Computed values

AuPd2CuSn2 (P3m1), +1% uniaxial strain along [1-100] by r2SCAN (remark: doubtful: the cells may differ in a second way, such as a distortion that only some of them made, so their differences needn't come from the stated change) -> shortest Cu–X distance (X in the first shell) 2.639 Å
RuPSe (P2<sub>1</sub>/c) by PBEsol -> volume 16 Å³ per atom
TlPuTe<sub>2</sub> (R-3m) by r²SCAN+rVV10 -> energy above hull (E<sub>hull</sub>) 0.0 meV atom⁻¹, E<sub>coh</sub> 3.81 eV per atom, crystallographic density D<sub>x</sub> 8.21 g/cm³, heat of formation with spin-orbit effects included -0.987 eV per atom
CaGeO3 wollastonite (P-1), Sb on Ge's site, site 2i at 0.23 0.11 0.32 by r²SCAN with HSE06 band edges -> unpaired-electron count n<sub>unp</sub> at a net charge of +1 0.00, unpaired-electron count n<sub>unp</sub> at a net charge of 0 1, unpaired-electron count n<sub>unp</sub> at a net charge of -1 0.00
LiAg2TlSe2 (P-3m1) by HSE06 -> calculated E<sub>gap</sub> 0.8 eV
sapphire (Al<sub>2</sub>O<sub>3</sub>), vacancy–Cl defect pair (Va<sub>O</sub>–Cl<sub>O</sub>) by HSE06 (remark: the host may rearrange around Cl_O–v_O(-1)) -> M<sub>tot</sub> (q = -1) 0 μ_B
Tb2RuGe2 (C2/m) by r2SCAN -> density of states at the Fermi level 0.55 per eV per atom
Mn<sub>2</sub>O<sub>3</sub> (C2/c) by r²SCAN+U -> 11 component of the elastic stiffness tensor in Voigt notation 353 GPa, 12 component of the elastic stiffness tensor in Voigt notation 113 GPa, 13 component of the elastic stiffness tensor in Voigt notation 122 GPa, 22 component of the elastic stiffness tensor in Voigt notation 207 GPa, 23 component of the elastic stiffness tensor in Voigt notation 101 GPa, 33 component of the elastic stiffness tensor in Voigt notation 255 GPa
MgTaSbO<sub>6</sub> (P-31m) by r²SCAN+rVV10 -> crystallographic density D<sub>x</sub> 6.77 g/cm³, energy above the convex hull of competing phases 85 meV atom⁻¹, E<sub>coh</sub> 5.86 eV per atom
Al<sub>4</sub>PAs<sub>2</sub>Sb (I-4) by SCAN -> orientationally averaged effective hole mass (harmonic average) 0.274 mₑ
Ba<sub>3</sub>Mg<sub>2</sub>Cu<sub>2</sub>P<sub>4</sub> (P-3m1) by r²SCAN+SOC -> valence-band spin splitting Δ<sub>v</sub> 0.00 meV, valence-band spin-splitting coefficient α 0.00 eV Å, spin splitting Δ<sub>CB</sub> 0.00 meV, SOC-induced spin-splitting parameter α (conduction band) 0.00 eV Å
V<sub>2</sub>PdN (R-3m) by r2SCAN -> heat of formation -0.8 eV per atom
TlGdZnS3 (Cmcm) by r²SCAN+rVV10 -> critical temperature for antiferromagnetic order 3.4 K, MFA critical temperature T<sub>c</sub> 9.4 K, Θ<sub>CW</sub> -9.7 K, magnon bandwidth W 0.71 meV, maximum magnon velocity v<sub>max</sub> 0.36 km s⁻¹
Ba<sub>6</sub>SbSe<sub>4</sub> (Cmcm) by HSE06 -> calculated direct gap E<sub>g</sub>^dir 0.15 eV
BaAgInSe<sub>3</sub> (P2<sub>1</sub>/m), electron transport by r²SCAN+SOC (remark: The undoped crystal's own electrons and holes change the coefficient by 10 μV/K or more up to 10¹⁸ per cm³ at 900 K, and the second set's often at heavier doping and lower temperature too. Those values hang on the gap, and on giving electrons and holes the same relaxation time. r2SCAN usually makes a gap too narrow. HSE06 gives these bands a gap of 1.30 eV) -> thermoelectric power (TEP) at 900 K with doping of 1e+18 per cubic centimetre -504 μV/K, thermoelectric power (TEP) at 900 K with doping of 1e+19 per cubic centimetre -339 μV/K, thermoelectric power (TEP) at 900 K with doping of 1e+20 per cubic centimetre -197 μV/K, thermoelectric power (TEP) at 900 K with doping of 1e+21 per cubic centimetre -100 μV/K
C16H11Cl2NO4 (P-1) by r²SCAN+rVV10 shifted to the HSE06 gap -> n<sub>∞</sub> 1.83, ε<sub>∞</sub> 3.35, refractive index at 589 nm 1.90, double refraction at long wavelengths 0.300, 589 nm birefringence 0.363, Abbe number (ν<sub>d</sub>) 15